Task: estimate the r2SCAN result for CaMg$_6$Zr intermetallic (No. 123).
Answer: mean Bader charge on calcium atoms 1.17 e, mean Bader charge on magnesium atoms 0.43 e and mean Bader charge on zirconium atoms -3.77 e

Task: estimate the HSE06 result for Ca$_{Y}$-V$_{Y}$ in bixbyite yttrium(III) oxide.
Answer: binding energy E$_b$ (Ca$_{Y}$′ + V$_{Y}$′′ -> (Ca$_{Y}$-V$_{Y}$)′′′, energy released on pairing) -0.27 eV

Q: What does DD-RSH-CAM give for the point defect Mg$_{In}$ in yttrium indium oxide Y$_3$InO$_6$ (No. 148) (3a (0, 0, 0))?
A: The transition level (1-/1+) above E$_v$ is 1.84 eV and the transition level (1-/1+) below E$_c$ is 4.74 eV.

Q: What does r2SCAN give for Bi2RuFeO6 (P4/mmm)?
A: The density of states N(E) averaged over approximately E$_F$ ± 0.2 eV is 0.232 states/eV per atom, the degree of spin polarisation around E$_F$ is -70.37 % and the highest spin magnetic moment among all atomic sites is 4.002 Bohr magnetons.

Task: estimate the r2SCAN result for FeCu$_6$Zn$_5$ intermetallic (No. 65).
Answer: magnetic moment on the iron atom 3.03 Bohr magnetons

Task: estimate the r2SCAN result for the silver zinc fluoride Ag$_2$Zn$_2$F$_7$ (No. 227).
Answer: magnetisation μ$_{0M}$ 0.084 T and spin polarization at the Fermi level -100 %

Q: What does r2SCAN+U give for MoO(PO4) (Cc)?
A: The mean on-site force constant Φ$_{ii}$ of Mo is 665 N/m, the mean on-site force constant Φ$_{ii}$ of P is 968 N/m and the mean on-site force constant Φ$_{ii}$ of O is 345 N/m.

Q: What does MACE-MPA-0 (machine-learned potential) give for the platinum germanide Pt$_3$Ge (No. 140)?
A: The atomic volume is 15.5 Å³ per atom.

Q: What does HSE06 give for Ti on Ga's site next to a vacancy of O in beta-Ga2O3 (C2/m)?
A: The binding energy E$_b$ (Ti$_{Ga}^{•}$ + V$_{O}^{••}$ -> (Ti$_{Ga}$-V$_{O}$)$^{•••}$, energy released on pairing) is -0.73 eV, the binding energy E$_b$ (Ti$_{Ga}^{•}$ + V$_{O}^{×}$ -> (Ti$_{Ga}$-V$_{O}$)$^{•}$, energy released on pairing) is -0.38 eV and the binding energy E$_b$ (Ti$_{Ga}^{×}$ + V$_{O}^{×}$ -> (Ti$_{Ga}$-V$_{O}$)$^{×}$, energy released on pairing) is -0.18 eV.

Q: What does PBEsol give for MnAu$_8$ intermetallic (No. 139)?
A: The 300 K current-weighted mean free path of conduction electrons is 12 nm and the magnitude of the current spin polarization is 0.0 %.

Task: estimate the r2SCAN result for the TaPt$_3$–AlN(000$\bar{1}$) interface.
Answer: interface energy E$_{int}$ 2.25 J m-2

Q: What does r2SCAN give for LaMo$_2$O$_7$F (No. 13)?
A: The elastic constant C$_{11}$ is 90.7 GPa, the elastic constant C$_{12}$ is 15.7 GPa, the elastic constant C$_{13}$ is 16.6 GPa, the elastic constant C$_{22}$ is 135 GPa, the elastic constant C$_{23}$ is 76.6 GPa and the elastic constant C$_{33}$ is 178 GPa.